{"compound": "YZnGaO4", "space_group": "P4122", "method": "r2SCAN meta-GGA", "volume of the unit cell [Å³]": 338.2, "number of formula units Z": 4, "volume per atom [Å³]": 12.08}
{"compound": "Ca7Sn16TaO32", "space_group": "P1", "method": "r2SCANh", "conventional cell volume (Z = 1) [Å³]": 855.1, "volume per atom [Å³]": 15.27}